Compound; Symmetry; Theory; Result
lithium teflate (LiTeOF5); C2/m; DFT (r2SCAN); "unit-cell volume 532.8 Å³; number of formula units Z 4; volume per atom 16.65 Å³"
As1 C2 Th3; P-3m1; DFT (PBEsol); unit-cell volume (6 atoms) 126.9 Å³
Ir1 Mo1 Si1; F-43m; DFT (r2SCAN); "unit-cell volume 198.2 Å³; number of formula units Z 4"
Al9 Cu3 Na1; C2/m; DFT (r2SCAN); "unit-cell volume 406.1 Å³; number of atoms in the cell 26"
Ge1 Si3 Ti3 V1; Pm; PET-OMat-S (machine-learned potential); unit-cell volume (8 atoms) 118.5 Å³
Te6 Ti1 W1 Zr1; P312; rev-vdW-DF2; "unit-cell volume 242.1 Å³; number of atoms in the cell 9"
Bi1 Li2 Nb1 O6; R3; DFT (PBEsol); "unit-cell volume (hexagonal axes, 30 atoms) 353.6 Å³; volume per atom 11.79 Å³"
NbV5C4; P4/m; LAK; unit-cell volume (Z = 1) 100.7 Å³
cinnabar mercury telluride; -; DFT (PBEsol); "unit-cell volume (6 atoms) 178.7 Å³; volume per atom 29.78 Å³"
beta-tungsten disilicide; -; DFT (PBEsol); "unit-cell volume 120.2 Å³; number of formula units Z 3"
Mn6 Mo5 Si8; Pnma; DFT (r2SCAN); "unit-cell volume 988.8 Å³; number of atoms in the cell 76; volume per atom 13.01 Å³"
Ru2Ni4AlGe5; I4/mmm; DFT (r2SCAN); unit-cell volume (24 atoms) 305.4 Å³
Li2AlGaTe4; I-4; DFT (LDA); "unit-cell volume 453.5 Å³; number of atoms in the cell 16"
tantalum phosphide (TaP); P-6m2; PET-OMat-S (machine-learned potential); "unit-cell volume 31.87 Å³; number of formula units Z 1"
Ga4AsP3; P-43m; DFT (PBE); "unit-cell volume 172.2 Å³; number of atoms in the cell 8; volume per atom 21.52 Å³"
rocksalt rubidium chloride; -; DFT (PBE); unit-cell volume (Z = 4) 300.5 Å³
Br6 Li1 Rb1 Te1; P312; hybrid DFT (HSE06); "unit-cell volume (Z = 1) 337.1 Å³; volume per atom 37.46 Å³"
zincblende cadmium selenide; -; DFT (PBEsol); "unit-cell volume 225.9 Å³; number of atoms in the cell 8"
Ta5Rh2; I4/mmm; DFT (PBEsol); "unit-cell volume 232.1 Å³; number of atoms in the cell 14; volume per atom 16.58 Å³"
ScIn3AlN5; Imm2; hybrid DFT (HSE06); "unit-cell volume 282.2 Å³; number of formula units Z 2"
Sb3 Te4; P63/m; hybrid DFT (HSE06); unit-cell volume (Z = 2) 477.0 Å³
D022 hafnium trialuminide; I4/mmm; BLYP; unit-cell volume (8 atoms) 143.7 Å³
In2 Zn1 Zr1; P4/mmm; DFT (r2SCAN); "unit-cell volume 79.96 Å³; number of formula units Z 1; volume per atom 19.99 Å³"
O6 Sn1 Sr2 Ti1; Pmm2; DFT (r2SCAN); "unit-cell volume 127.2 Å³; number of formula units Z 1"
SnSi2O6; C2; rigid-ion Morse (force field); "unit-cell volume 266.7 Å³; number of atoms in the cell 18"
molybdenum mononitride (MoN); P63/mmc; optB88-vdW; "unit-cell volume (8 atoms) 81.21 Å³; volume per atom 10.15 Å³"
thallium(I) sulfide (Tl2S); P-3m1; DFT (r2SCAN); "unit-cell volume (3 atoms) 95.40 Å³; volume per atom 31.80 Å³"
Ca1 Pt1 Si1; Pnma; DFT (r2SCAN); unit-cell volume (Z = 4) 223.6 Å³
PdAuIn2; P-3m1; DFT (r2SCAN); unit-cell volume (Z = 1) 84.92 Å³
Pd4AgHg3; P4/mmm; DFT (r2SCAN); unit-cell volume (Z = 1) 137.2 Å³
Ba1 Mg1 O1 Se1; Pm; DFT (PBE); unit-cell volume (Z = 4) 385.3 Å³
Al3 In1 S4; Pm; DFT (PBEsol); "unit-cell volume (8 atoms) 168.1 Å³; volume per atom 21.01 Å³"